Simulation summary

When beryllium oxide (10-10) grown on rhombohedral copper aluminum oxide (11-20) is calculated with r2SCAN+rVV10, the work per unit area to separate the interface into two free surfaces is 0.89 J/m^2, the smallest cross-interface atomic separation is 1.68 Å and the interfacial dipole is -0.24 eV.